BaLaON (R3m) was studied in DFT-r2SCAN, where its volume of the unit cell (hexagonal axes, Z = 3) equals 239.4 Å³.
Within DFT-r2SCAN, Na₂ZnSbH (P2₁/m) is found to have a volume of the unit cell of 221.5 Å³, a number of atoms in the cell of 10 and a volume per atom of 22.15 Å³.
SnGe₃ (P4̄m2) was studied in DFT-r2SCAN, where its volume of the unit cell equals 103.1 Å³ and its number of formula units Z equals 1.
elpasolite Cs₂LiYBr₆ was studied in r2SCAN+rVV10, where its volume of the unit cell (Z = 4) equals 1317 Å³.
GeTe (P6₃/mmc) was studied in DFT-PBE, where its volume of the unit cell equals 111.1 Å³, its number of atoms in the cell equals 4 and its volume per atom equals 27.78 Å³.
Within DFT-r2SCAN, YTe₂ (P4/nmm) is found to have a volume of the unit cell (6 atoms) of 175.9 Å³.
Within DFT-r2SCAN, CaZn2 (Imma) is found to have a volume of the unit cell of 247.3 Å³ and a number of atoms in the cell of 12.
Within DFT-PBEsol, hexagonal NiSe is found to have a volume of the unit cell of 58.86 Å³ and a number of atoms in the cell of 4.